Simulation summary

According to GGA-PBEsol, ScUCu₄Si₄ (Imma, #74) (remark: another spin order may be lower) has a total magnetic moment per formula unit of 1.89 μB.
At the r²SCAN level, Rh4ZnAl3 (Im-3m) shows a total magnetic moment per formula unit of 0.00 μB.
According to HSE, Yb₃Ga₅O₁₂ garnet (remark: the magnetic order is undecided) has a total magnetic moment per formula unit of 0.00 μB.
According to r2SCAN+rVV10, SiC₂N₂O₆F₆ (P3̄m1, #164) has a total magnetic moment per formula unit of 0.00 μB.
According to LDA, VCuI₂H (P2/m, #10) has a total magnetic moment per formula unit of 0.00 μB.
At the r2SCAN+U+rVV10 level, Co₂Sb₂O₅ (P1̄, #2) shows a total magnetic moment per formula unit of 0.00 μB.
At the r²SCAN level, La₃OsO₇ (Cmcm, #63) shows a total magnetic moment per formula unit of 0.00 μB.
According to r²SCAN, Sc₈Ni₃ (C2/m, #12) has a total magnetic moment per formula unit of 0.53 μB.
According to BEEF-vdW, BaCo₂O₃ (P2/m, #10) (remark: another spin order may be lower) has a total magnetic moment per formula unit of 3.12 μB.
At the B3LYP level, Cu₁₆PtSi₇O₂₄ (Pm, #6) (remark: the magnetic order is undecided) shows a total magnetic moment per formula unit of 2.00 μB.
According to GGA-PBE, EuAl₂Ga₂ (I4/mmm, #139) has a total magnetic moment per formula unit of 6.99 μB.
At the r²SCAN level, Ag₂HgO₂ (C2/c, #15) shows a total magnetic moment per formula unit of 0.00 μB.
At the r2SCAN+rVV10 level, AgCu2SbS4 (I-42m) shows a total magnetic moment per formula unit of 0.00 μB.
According to r²SCAN, ThV₂O₆ (P4/mmm, #123) (remark: the magnetic order is undecided) has a total magnetic moment per formula unit of 2.00 μB.
At the HSE level, stannite-type Cu₂FeGeSe₄ shows a total magnetic moment per formula unit of 0.00 μB.
According to r²SCAN, NaB2AsO6 (Pna21) has a total magnetic moment per formula unit of 0.00 μB.
At the GGA-PBEsol level, CePdP (P6₃/mmc, #194) (remark: other calculations of this phase find no net moment) shows a total magnetic moment per formula unit of 0.94 μB.
At the r²SCAN level, KPaF6 (R-3) shows a total magnetic moment per formula unit of 0.00 μB.
According to HSE, Fe2CoPt2Ni (P4mm) (remark: another spin order may be lower) has a total magnetic moment per formula unit of 9.97 μB.
At the r²SCAN level, Y₄TeSe₃ (P6₃/mmc, #194) shows a total magnetic moment per formula unit of 0.00 μB.
At the r²SCAN level, ThCuAu₂ (Pmmn, #59) shows a total magnetic moment per formula unit of 0.00 μB.
According to r²SCAN, SrMnNiSi₂ (C2, #5) (remark: another spin order may be lower) has a total magnetic moment per formula unit of 1.89 μB.
According to r²SCAN, MnFe₆NiN₂ (Fm3̄m, #225) has a total magnetic moment per formula unit of 19.99 μB.
At the optB88-vdW level, Hf₂ZrTa₃Mn₆ (Cmmm, #65) shows a total magnetic moment per formula unit of 0.03 μB.
According to HSE, IrCo (P-3m1) (remark: other calculations of this phase find no net moment) has a total magnetic moment per formula unit of 2.20 μB.
At the r²SCAN level, Ta₁₆CdC₈As₇ (P6̄m2, #187) shows a total magnetic moment per formula unit of 0.00 μB.
At the HSE level, Nd2SnTe (I41/amd) (remark: 4f moments left out) shows a total magnetic moment per formula unit of 0.00 μB.
At the GGA-PBE level, cubic Mn3Ga (Fm-3m) shows a total magnetic moment per formula unit of 0.04 μB.
At the vdW-DF-cx level, Mg₂ZrN₂ (P3̄m1, #164) shows a total magnetic moment per formula unit of 0.00 μB.
At the r2SCAN+U level, Sr2CuTeO6 (I4/m) shows a total magnetic moment per formula unit of 0.00 μB.
According to r²SCAN, Fe₃AlC (R3̄m, #166) has a total magnetic moment per formula unit of 0.00 μB.
According to r2SCAN+U, RbMnP2O7 (P21/c) has a total magnetic moment per formula unit of 0.00 μB.